{"formula": "NdB₂N₂Br₃", "sg": "Pma2", "xc": "r²SCAN+rVV10", "cell volume V [Å³]": 663.0, "number of formula units Z": 4}
{"formula": "hexagonal Sc₃In", "sg": "P6₃/mmc", "xc": "PBE0", "cell volume V (Z = 2) [Å³]": 185.1}
{"formula": "VCrGaC", "sg": "P3̄m1", "xc": "DFT-LDA", "cell volume V (Z = 2) [Å³]": 86.94, "volume per atom [Å³]": 10.87}
{"formula": "Tb₃Co₁₁B₄", "sg": "P6/mmm", "xc": "r2SCAN meta-GGA", "cell volume V [Å³]": 212.2, "number of atoms in the cell": 18}